Computed values

DFT-PBEsol gives Pb2In2KCs (P4mm, No. 99) a mean atomic volume of 36.9 Å^3/atom.